r²SCAN+rVV10 run on Na2Be2GeSe (space group Pmma) finished: volume = 19.0 Å³/atom